[DFT (PBEsol)] As3Y2Zr [I4/mmm], (110) facet, 8.4-Å-thick slab: surface energy = 0.73 J/m2
[DFT (r2SCAN)] LaRh [Cmcm]: electrons per atom (filled shells, La 5d) = 2.1, band centre from the Fermi level (filled shells, La 5d) = -2.07 eV, electrons per atom (filled shells, La 4f) = 0.2, band centre from the Fermi level (filled shells, La 4f) = -1.65 eV, electrons per atom (filled shells, Rh 4d) = 8.4, band centre from the Fermi level (filled shells, Rh 4d) = -2.06 eV
[r²SCAN with HSE06 band edges] calcium ferrite-type O4Sc2Sr, interstitial H atom (H_i): transition level above valence band (+1/-1) = 3.95 eV, transition level below conduction band (+1/-1) = 1.20 eV
[DFT (r2SCAN)] Li6Na2O6Pt [R-3]: energy above hull = 21 meV/atom, cohesive energy = 3.99 eV/atom, density = 4.62 g/cm³, formation energy with spin-orbit coupling = -1.710 eV/atom